{"formula": "Heusler TiPd₂Al", "sg": "Fm3̄m", "xc": "PBEsol+DMFT", "γ [mJ/(mol K²)]": 9.344}
{"formula": "Y₃CuGa₃Sn₂", "sg": "P6̄2m", "xc": "r2SCAN meta-GGA", "E above hull [meV per atom]": 109, "crystal binding energy relative to isolated atoms [eV per atom]": 4.09, "density of states at the Fermi level [per eV per atom]": 0.34, "γ_bare [mJ/(mol K²)]": 7.29, "volumetric mass density [g cm⁻³]": 6.56, "energy of formation including the spin-orbit interaction [eV per atom]": -0.612}
{"formula": "B2 ScRu", "xc": "PET-OMAD-S (machine-learned potential)", "orientation-averaged linear thermal expansion coefficient α_L(300 K) [×10⁻⁶ K⁻¹]": 8.994, "thermodynamic Grüneisen parameter γ_th at 300 K": 1.555, "C_p at 300 K [J/(mol K)]": 47.28, "S(298.15 K) [J/(mol K)]": 62.12}
{"formula": "IrCuZn₃", "sg": "C2/m", "xc": "r2SCAN meta-GGA", "E above hull [meV per atom]": 69, "crystal binding energy relative to isolated atoms [eV per atom]": 3.26, "density of states at the Fermi level [per eV per atom]": 0.22, "γ_bare [mJ/(mol K²)]": 2.65, "volumetric mass density [g cm⁻³]": 11.28, "energy of formation including the spin-orbit interaction [eV per atom]": -0.163}
{"formula": "Y₆Rh₅Cu", "sg": "Cmmm", "xc": "r2SCAN meta-GGA", "E above hull [meV per atom]": 12, "crystal binding energy relative to isolated atoms [eV per atom]": 5.42, "density of states at the Fermi level [per eV per atom]": 0.52, "γ_bare [mJ/(mol K²)]": 14.9, "volumetric mass density [g cm⁻³]": 7.66}
{"formula": "InIrF₆", "sg": "C2/m", "xc": "r2SCAN+rVV10", "Cv (T = 50 K) [J/(mol K)]": 39.2, "Cv (T = 100 K) [J/(mol K)]": 83.2, "Cv (T = 200 K) [J/(mol K)]": 137.6, "Cv (T = 298 K) [J/(mol K)]": 164.0, "Cv (T = 600 K) [J/(mol K)]": 188.8, "Cv (T = 1000 K) [J/(mol K)]": 195.2}
{"formula": "YNiB2", "sg": "Amm2", "case": "at 6 GPa", "xc": "PBEsol+DMFT", "γ [mJ/(mol K²)]": 7.104}
{"formula": "MgCoGa", "sg": "P4122", "case": "double counting: fixed, bands: pbesol, kelvin: 600", "xc": "PBEsol+DMFT at 600 K with a fixed double counting", "smaller of the magnetic-ion shares of the valence and conduction band edge states in DMFT, taken as 0 when no gap exists or a wide band sets it [%]": 0.00, "electronic heat capacity coefficient by DMFT [mJ/(mol K²)]": 12.15}
{"formula": "Cu₂Ge₂AsP₃", "sg": "C2", "xc": "r2SCAN meta-GGA", "E above hull [meV per atom]": 57, "crystal binding energy relative to isolated atoms [eV per atom]": 3.64, "density of states at the Fermi level [per eV per atom]": 0.50, "γ_bare [mJ/(mol K²)]": 9.44, "volumetric mass density [g cm⁻³]": 4.76}
{"formula": "BeCdSeTe", "sg": "I2₁2₁2₁", "xc": "PET-OMAD-S (machine-learned potential)", "lowest q = 0 optical phonon frequency ν_opt (minus sign if imaginary) [cm-1]": 51.74, "orientation-averaged linear thermal expansion coefficient α_L(300 K) [×10⁻⁶ K⁻¹]": 8.458, "thermodynamic Grüneisen parameter γ_th at 300 K": 0.905, "C_p at 300 K [J/(mol K)]": 90.40, "S(298.15 K) [J/(mol K)]": 139.36}
{"formula": "Ba₂ZnSbP", "sg": "P2₁/m", "xc": "r2SCAN+rVV10", "Cv (T = 50 K) [J/(mol K)]": 61.0, "Cv (T = 100 K) [J/(mol K)]": 95.5, "Cv (T = 200 K) [J/(mol K)]": 114.5, "Cv (T = 298 K) [J/(mol K)]": 120.0, "Cv (T = 600 K) [J/(mol K)]": 123.5, "Cv (T = 1000 K) [J/(mol K)]": 124.5}
{"formula": "MgPt₄P₆", "sg": "C2/c", "xc": "r2SCAN meta-GGA", "E above hull [meV per atom]": 35, "crystal binding energy relative to isolated atoms [eV per atom]": 4.85, "density of states at the Fermi level [per eV per atom]": 0.08, "γ_bare [mJ/(mol K²)]": 2.1, "volumetric mass density [g cm⁻³]": 8.94, "energy of formation including the spin-orbit interaction [eV per atom]": -0.769}
{"formula": "Cu2GaAl", "sg": "Pmmn", "xc": "r2SCAN meta-GGA", "E above hull [meV per atom]": 70, "crystal binding energy relative to isolated atoms [eV per atom]": 3.67, "density of states at the Fermi level [per eV per atom]": 0.16, "γ_bare [mJ/(mol K²)]": 1.52, "volumetric mass density [g cm⁻³]": 7.10}
{"formula": "Ti₃Os₂Zn", "sg": "P4/mmm", "case": "element: Ti", "xc": "a learned potential, harmonic, at constant volume, without any electrons' part, on a structure that the potential relaxed and DFT didn't", "lattice specific heat C_v at 298 K (harmonic phonons, ML potential) [J/(mol K)]": 136.8}
{"formula": "Ru₄HfSi₃", "sg": "Im3̄m", "xc": "GGA-PBEsol", "orientation-averaged linear thermal expansion coefficient α_L(300 K) [×10⁻⁶ K⁻¹]": 9.586, "thermodynamic Grüneisen parameter γ_th at 300 K": 2.659, "C_p at 300 K [J/(mol K)]": 184.88, "S(298.15 K) [J/(mol K)]": 219.12}
{"formula": "TiWB₂", "sg": "Pmc2₁", "xc": "r2SCAN meta-GGA", "E above hull [meV per atom]": 17, "crystal binding energy relative to isolated atoms [eV per atom]": 7.08, "density of states at the Fermi level [per eV per atom]": 0.16, "γ_bare [mJ/(mol K²)]": 1.52, "volumetric mass density [g cm⁻³]": 10.25, "energy of formation including the spin-orbit interaction [eV per atom]": -0.807}
{"formula": "(112̄0) TaFeB₄ surface", "sg": "P6/mmm", "case": "thickness t = 6.2 Å", "xc": "PBEsol+DMFT", "γ [mJ/(mol K²)]": 20.334}
{"formula": "Cr₄AlGa", "sg": "P4/nmm", "xc": "PBEsol+DMFT", "γ [mJ/(mol K²)]": 18.594}
{"formula": "TaNbFe6", "sg": "P4/mmm", "xc": "PBEsol+DMFT", "γ [mJ/(mol K²)]": 78.040}
{"formula": "TiAl₃", "sg": "I4/mmm", "xc": "ab initio molecular dynamics (r2SCAN, at a learned potential's melting point)", "ΔH_fus (AIMD) [kJ/mol]": 132.8, "solid-to-liquid volumetric change at the melting point [%]": 9.1, "solid-phase volume V_s at the calculated T_m (AIMD) [A^3/atom]": 16.96, "density ρ in the molten state at the predicted melting temperature (ab initio MD) [g cm⁻³]": 2.89, "average atomic diffusion coefficient in the melt at the calculated melting point (AIMD) [10⁻⁵ cm²/s]": 3.5, "DFT-MD melt DOS(E_F) at the computed melting point [per eV and atom]": 0.67}
{"formula": "GdY₂Mg₃Pd₂Ag", "sg": "Amm2", "xc": "r2SCAN meta-GGA", "E above hull [meV per atom]": 3, "crystal binding energy relative to isolated atoms [eV per atom]": 3.70, "density of states at the Fermi level [per eV per atom]": 0.74, "γ_bare [mJ/(mol K²)]": 15.75, "volumetric mass density [g cm⁻³]": 6.03}
{"formula": "LaV₃O₉", "sg": "P2₁/m", "xc": "r2SCAN meta-GGA", "phonon entropy at 50 K [J/(mol K)]": 21, "phonon entropy at 100 K [J/(mol K)]": 70, "phonon entropy at 200 K [J/(mol K)]": 173, "phonon entropy at 298 K [J/(mol K)]": 257, "phonon entropy at 600 K [J/(mol K)]": 445, "phonon entropy at 1000 K [J/(mol K)]": 599}
{"formula": "Pd₄Pt₂Sn", "sg": "C2/m", "xc": "r2SCAN meta-GGA", "E above hull [meV per atom]": 0.0, "crystal binding energy relative to isolated atoms [eV per atom]": 4.74, "density of states at the Fermi level [per eV per atom]": 0.61, "γ_bare [mJ/(mol K²)]": 10.08, "volumetric mass density [g cm⁻³]": 14.24, "energy of formation including the spin-orbit interaction [eV per atom]": -0.301}
{"formula": "FeAl", "sg": "Pm3̄m", "case": "(111) plane strained biaxially by -0.8%", "xc": "PBEsol+DMFT", "γ [mJ/(mol K²)]": 10.828}